Calculated properties

## rhombohedral Ag3Sc3AlSe8 (space group R-3m, rhombohedral)
DFT (r2SCAN) results
C_abs/V of a small sphere in water (400–700 nm): 5.5 μm²/μm³
C_abs/V of a small sphere in water (700–1350 nm): 4.0 μm²/μm³

## monoclinic MgSnF4 (space group C2/c, monoclinic)
DFT (r2SCAN) results
average Mg Bader charge: 1.80 e
average Sn Bader charge: 1.68 e
average F Bader charge: -0.87 e

## LiPaSb2S6 (space group R3)
r²SCAN+rVV10 shifted to the HSE06 gap results
refractive index n (λ → ∞): 2.82
high-frequency relative permittivity: 7.95
n(589 nm): 3.20
optical birefringence (λ → ∞): 0.050
birefringence value (Δn) at λ = 589 nm: 0.106
optical absorption edge at 1 μm⁻¹ (direct transitions only): 2.36 eV

## Y3PO3 (space group C2/m), holes
HSE06 + SOC results
600 K Seebeck coefficient when doped to 1e+18 carriers per cubic centimeter: 641 uV/K
600 K Seebeck coefficient when doped to 1e+19 carriers per cubic centimeter: 443 uV/K
600 K Seebeck coefficient when doped to 1e+20 carriers per cubic centimeter: 248 uV/K
600 K Seebeck coefficient when doped to 1e+21 carriers per cubic centimeter: 76 uV/K

## orthorhombic MnNpO4 (space group Cmmm, orthorhombic)
r²SCAN+U results
magnetic moment on the manganese atom: 4.01 Bohr magnetons
magnetic moment on the neptunium atom: 1.25 Bohr magnetons

## cubic Hf2NbAl (space group Fm-3m, cubic)
DFT (r2SCAN) results
formation energy per atom: -0.16 eV/atom

## CuMg2InSe4 (space group Cm)
r²SCAN + SOC results
remark: The undoped crystal's own electrons and holes change the coefficient by 10 μV/K or more up to 10¹⁸ per cm³ at 300 K, up to 10¹⁹ at 600 K and up to 10²⁰ at 900 K, and the second set's often at heavier doping and lower temperature too. Those values, of which some even have their sign reversed, hang on the gap, and on giving electrons and holes the same relaxation time. r2SCAN usually makes a gap too narrow. HSE06 gives these bands a gap of 1.02 eV
undoped σ/τ along the least conducting axis at room temperature: 0.0084 ×10¹⁸ per Ω m s
undoped σ/τ along the least conducting axis at 600 K: 0.24 ×10¹⁸ per Ω m s
undoped σ/τ along the least conducting axis at 900 K: 0.83 ×10¹⁸ per Ω m s

## La2Ti2O7 (space group Cmc21), (110) surface, ending in O over Ti and O
DFT (r2SCAN) results
scalar surface stress ½ Tr f (positive if tensile): 1.4 N/m

## rhombohedral ordered Zr0.5Ti0.5N (space group R-3m, rhombohedral)
DFT (PBEsol) results
shear elastic modulus: 171 GPa
elastic modulus (E): 425 GPa

## tetragonal Rb2HfMoN4 (space group I-4, tetragonal)
DFT (r2SCAN) results
V/N: 19.6 Å³/atom

## monoclinic Hf5S (space group C2/m, monoclinic)
DFT (r2SCAN) results
remark: without LO-TO splitting
maximum zone-center phonon frequency (no LO-TO splitting): 342 cm-1

## monoclinic Mg2ScNbN4 (space group P2/m, monoclinic), n-type carriers
HSE06 + SOC results
(S²σ/τ)_max at room temperature: 3.3 ×10¹⁰ W/(m K² s)
(S²σ/τ)_max at T = 600 K: 11 ×10¹⁰ W/(m K² s)
(S²σ/τ)_max at T = 900 K: 23 ×10¹⁰ W/(m K² s)

## orthorhombic thallium iridate (Tl2Ir2O7) (space group Imma, orthorhombic)
DFT (r2SCAN) results
K0: 164 GPa

## monoclinic MoO(P2O7) (space group C2/m, monoclinic), at 300 K
r²SCAN+rVV10 results
median vg of heat-carrying phonons along the direction of lowest κ: 2.4 km/s
median τ of heat-carrying phonons along the direction of lowest κ: 23 ps

## orthorhombic perovskite calcium zirconium sulfide
r²SCAN+rVV10 results
formation energy per atom: -2.06 eV/atom

## cubic YbPo (space group Fm-3m, cubic)
Boltzmann equation in r²SCAN results
remark: without scattering by electrons
κph anisotropy ratio (max/min, 300 K, r2SCAN-BTE): 1.00
lowest principal lattice thermal conductivity at room temperature from the phonon Boltzmann equation with r2SCAN force constants: 9.45 W/(m K)
κl,avg at room temperature (r²SCAN): 9.5 W/(m K)